Simulation summary

CaO2 (C2/c) / r²SCAN / elastic constant (C11): 171 GPa / elastic constant (C12): 70.9 GPa / elastic constant (C13): 81.1 GPa / elastic constant (C22): 150 GPa / elastic constant (C23): 62.1 GPa / elastic constant (C33): 150 GPa